formula	symmetry	method	result
Sr2TiRuO6 (strontium titanium ruthenium oxide)	I4/m, #87	PBE	volume of the unit cell 244.7 Å³; number of formula units Z 2; volume per atom 12.24 Å³
YCuAlP	R3m	r2SCAN+rVV10	volume of the conventional unit cell (hexagonal axes) 432.5 Å³; number of formula units Z 6
Zn6P3BrCl2	P31m	r2SCAN+D4+SOC	cell volume V (12 atoms) 271.3 Å³
ZrBeSi	P63/mmc	r2SCAN+rVV10	volume of the conventional unit cell (Z = 2) 86.88 Å³
intermetallic CaMg2Bi2	P-3m1, #164	r²SCAN	unit-cell volume 150.4 Å³; number of formula units Z 1
Ca4Mg	I4/m	LDA	conventional cell volume (10 atoms) 363.4 Å³
CuZnMo2O8 (copper zinc molybdenum oxide)	P1, #1	r2SCAN+U	unit cell volume 515.9 Å³; number of atoms in the cell 36; volume per atom 14.33 Å³
Ta4Ti2C3 (tantalum titanium carbide)	P3m1, #156	PBEsol	conventional cell volume (9 atoms) 119.8 Å³